{"compound": "Al8SbAs7", "space_group": "F-43m, no. 216", "system": "As_Al, Wyck. 16e, frac. coords [0.13, 0.13, 0.13]", "method": "DFT-HSE06", "(+2/+1) defect level above the top of the valence band [eV]": 0.55, "(+2/+1) defect level below the bottom of the conduction band [eV]": 1.14, "(+1/0) defect level above the top of the valence band [eV]": 0.94, "(+1/0) defect level below the bottom of the conduction band [eV]": 0.76}
{"compound": "AlGa2InSe6 (0 0 1)", "space_group": "C2/c, no. 15", "system": "film thickness 13.0 Å", "method": "DFT-PBEsol", "E_vac − E_VBM [eV]": 5.8}
{"compound": "CaBaS2", "space_group": "R-3m, no. 166", "system": "biaxially strained by +0.8% in the (0001) plane", "method": "DD-r2SCANH", "calculated minimum direct band gap [eV]": 4.306}
{"compound": "Al3BN4 (0 1 0)", "space_group": "Cm, no. 8", "system": "Al3BN4 termination above Al3BN4", "method": "DFT-r2SCAN", "outward relaxation of surface B atoms relative to the slab center [Å]": -0.46}
{"compound": "ScKGe2O6", "space_group": "C2/c, no. 15", "method": "r2SCAN shifted to the HSE06 gap", "photon energy hν at the 1 per micron onset of direct absorption [eV]": 5.94, "calculated energy difference ΔE (absorption onset minus band gap) [eV]": 0.33, "photon energy hν at the 10 per micron onset of direct absorption [eV]": 6.51, "α_direct at λ = 589 nm [per μm]": 0.00, "limiting efficiency of a 0.5-micrometre-thick solar cell based on the direct absorption spectrum [%]": 0.0}
{"compound": "Rb2SbB3O8", "space_group": "P2_1/c, no. 14", "system": "Dy_Rb, 4e (0.21, 0.1, 0.42), under optimal growth conditions for forming this defect", "method": "r2SCAN with HSE06 band edges", "remark": "further charges may be stable", "midgap formation energy [eV]": 2.67}
{"compound": "diamond cubic elemental silicon", "space_group": "Fd-3m, no. 227", "system": "(Se_Si + Sn_Si) complex", "method": "DFT-HSE06", "magnetic moment (q = +2) [μ_B]": 0, "magnetic moment (q = +1) [μ_B]": 1, "magnetic moment (q = 0) [μ_B]": 0}
{"compound": "La17Sn6ReO36", "space_group": "P1", "system": "(110) surface", "method": "DFT-r2SCAN", "remark": "perhaps lowered by a distortion", "surface formation energy [J m⁻²]": 0.6}
{"compound": "Hg3SeO10Te2", "space_group": "P2_1, no. 4", "method": "r2SCAN+rVV10 shifted to the HSE06 gap", "refractive index extrapolated to infinite wavelength": 2.11, "clamped-ion dielectric permittivity ε(∞)": 4.47, "refractive index n (λ = 589 nm)": 2.19, "long-wavelength birefringence": 0.122, "double refraction for 589 nm light": 0.134, "V-number": 19}
{"compound": "C14H22Cd2N6O12", "space_group": "P-1", "method": "r2SCAN+rVV10", "V/N [Å³/atom]": 9}
{"compound": "KLaZrSnO6", "space_group": "P-421m", "method": "DFT-HSE06", "remark": "doubtful: it includes the strain energy of another functional's geometry", "energy relative to the I-4 ordering [meV per atom]": 5.189}
{"compound": "Bi2Sn2KCs", "space_group": "P3m1, no. 156", "method": "r2SCAN+rVV10", "electron effective mass m* [m0]": 0.21}